1. PtFe5 in Cmmm: GGA-PBE unit cell volume 151.5 Å³, number of atoms in the cell 12
2. SrCrF4 in I4/mcm: HSE unit cell volume 357.1 Å³, number of atoms in the cell 24, volume per atom 14.88 Å³